When SnRuGe (F-43m) is calculated with PET-OMat-S (machine-learned potential), the bulk modulus is 113 GPa.